{"formula": "CuAlTeSe", "sg": "#24", "xc": "r2SCAN", "occupation n_3d per Cu atom": 9.8, "occupied Cu 3d band center relative to the valence band maximum [eV]": -1.77, "occupation n_3p per Al atom": 1.7, "occupation n_5s per Te atom": 1.7, "occupied Te 5s band center relative to the valence band maximum [eV]": -11.71, "occupation n_5p per Te atom": 4.5}
{"formula": "SrAg₅Zn₂", "sg": "#71", "xc": "r2SCAN", "occupation n_4d per Ag atom": 9.9, "occupied Ag 4d band center relative to the Fermi level [eV]": -4.92, "occupation n_3d per Zn atom": 10, "occupied Zn 3d band center relative to the Fermi level [eV]": -7.63}
{"formula": "CuCdPdO₄", "sg": "#74", "xc": "r²SCAN+U", "occupation n_2p per O atom": 5.0, "occupied O 2p band center relative to the valence band maximum [eV]": -3.31}
{"formula": "C₈H₆ClN₃O", "sg": "#2", "xc": "r²SCAN+rVV10", "occupation n_2p per N atom": 3.3, "occupied N 2p band center relative to the valence band maximum [eV]": -5.55, "occupation n_3p per Cl atom": 5.1, "occupied Cl 3p band center relative to the valence band maximum [eV]": -3.56}
{"formula": "K₃Li₂IO₆", "sg": "#12", "xc": "r2SCAN", "occupation n_3p per K atom": 6.0, "occupied K 3p band center relative to the valence band maximum [eV]": -12.02, "occupation n_5p per I atom": 1.4, "occupied I 5p band center relative to the valence band maximum [eV]": -5.49, "occupation n_2p per O atom": 5.1, "occupied O 2p band center relative to the valence band maximum [eV]": -1.82}
{"formula": "Ca₃LaIr", "sg": "#12", "xc": "r2SCAN", "occupation n_5d per La atom": 2.5, "occupied La 5d band center relative to the Fermi level [eV]": -1.79, "occupation n_4f per La atom": 0.2, "occupied La 4f band center relative to the Fermi level [eV]": -2.43, "occupation n_5d per Ir atom": 8.4, "occupied Ir 5d band center relative to the Fermi level [eV]": -2.65}
{"formula": "Sc₃Ga₂Al", "sg": "#123", "xc": "r2SCAN", "occupation n_3p per Al atom": 2.3, "occupied Al 3p band center relative to the Fermi level [eV]": -2.81}
{"formula": "PbMnIrO6", "sg": "P-31c", "xc": "r²SCAN+U", "occupation n_6s per Pb atom": 1.8, "occupied Pb 6s band center relative to the valence band maximum [eV]": -5.97, "occupation n_6p per Pb atom": 0.8, "occupied Pb 6p band center relative to the valence band maximum [eV]": -4.45, "occupation n_3d per Mn atom": 4.8, "occupied Mn 3d band center relative to the valence band maximum [eV]": -4.83}
{"formula": "Zr₃Ni₂RhAl₃", "sg": "#189", "xc": "r2SCAN", "occupation n_3p per Al atom": 2.3, "occupied Al 3p band center relative to the Fermi level [eV]": -2.86}
{"formula": "LaMgIrGe2", "sg": "I-4m2", "xc": "r2SCAN", "occupation n_4s per Ge atom": 1.4, "occupied Ge 4s band center relative to the Fermi level [eV]": -8.96, "occupation n_4p per Ge atom": 3.2, "occupied Ge 4p band center relative to the Fermi level [eV]": -3.03}
{"formula": "Sc2Ir5B2P", "sg": "P4/mbm", "xc": "r2SCAN", "occupation n_3p per P atom": 3.5, "occupied P 3p band center relative to the Fermi level [eV]": -5.87}
{"formula": "Ca₂LaNi₆Zn₉", "sg": "#191", "xc": "r2SCAN", "occupation n_3d per Zn atom": 10, "occupied Zn 3d band center relative to the Fermi level [eV]": -7.51}
{"formula": "Sc₂MgGeC", "sg": "#123", "xc": "r2SCAN", "occupation n_3d per Sc atom": 1.8, "occupied Sc 3d band center relative to the Fermi level [eV]": -2.42, "occupation n_4s per Ge atom": 1.5, "occupied Ge 4s band center relative to the Fermi level [eV]": -8.42, "occupation n_4p per Ge atom": 3.7, "occupied Ge 4p band center relative to the Fermi level [eV]": -2.19}
{"formula": "Ag₂Po", "sg": "#14", "xc": "r2SCAN", "occupation n_4d per Ag atom": 9.9, "occupied Ag 4d band center relative to the Fermi level [eV]": -4.55, "occupation n_6p per Po atom": 4.6, "occupied Po 6p band center relative to the Fermi level [eV]": -2.87}
{"formula": "AmRe3O12", "sg": "P63/m", "xc": "r2SCAN", "occupation n_6d per Am atom": 1.1, "occupied Am 6d band center relative to the valence band maximum [eV]": -5.21, "occupation n_5f per Am atom": 6.1, "occupied Am 5f band center relative to the valence band maximum [eV]": -0.45, "occupation n_5d per Re atom": 3.8, "occupied Re 5d band center relative to the valence band maximum [eV]": -5.95}
{"formula": "Y₃Mg₃AuZn₂", "sg": "#189", "xc": "r2SCAN", "occupation n_4d per Y atom": 2.5, "occupied Y 4d band center relative to the Fermi level [eV]": -1.43, "occupation n_5d per Au atom": 9.7, "occupied Au 5d band center relative to the Fermi level [eV]": -5.10, "occupation n_3d per Zn atom": 9.9, "occupied Zn 3d band center relative to the Fermi level [eV]": -7.07}